Computed values

## MnIr2Al4 in R-3m, gap: HSE06
r2SCAN, with independent particles results
thickness for OD 3 at 193 nm: 58 nm
Re(ñ) of the film at 193 nm: 2.14
193 nm k value of the film: 1.81